KH3Se2O6 [Pbcn, No. 60] by r2SCAN+rVV10 → electron effective mass 1.40 m_e
2H-MoTe2 [P63/mmc, No. 194] by DD-r2SCANH with spin-orbit coupling → excess of the least direct gap over the band gap by DD-r2SCANH 0.22 eV
DyNi4P2 [P42/mnm] by r2SCAN meta-GGA → bulk modulus 185 GPa
Cd3SbI3 [Pm, No. 6] by PET-OMat-S (machine-learned potential) → formation energy -0.5 eV/atom